Simulation summary

Task: estimate the DFT-HSE06 result for Al4IrCoTi4 (space group P-1).
Answer: enthalpy of formation -0.54 eV per atom

Q: What does r2SCAN with HSE06 band edges give for Li on Mg's site in Mg2V2O7 (space group P-1) (site 2i at 0.01 0.29 0.08) (remark: further charges may be stable)?
A: The unpaired electron number in the q = +3 state is 0.00, the unpaired electron number in the q = +2 state is 1 and the unpaired electron number in the q = -1 state is 0.00.

Q: What does DFT-PBEsol give for Si substituting for Al (next to 6 Al, 2 Cu and 6 Ru) in Al6CuRu5 (space group C2/m) (1 in 12)?
A: The ΔE_sub is -0.57 eV.

Task: estimate the DFT-r2SCAN result for Na4NpO4(OH)3·2H2O (space group P-1).
Answer: hole effective mass at 13° from the b axis 16 m_0 and effective mass of holes in a direction inclined at 16° to [1−1−1] 33 m_0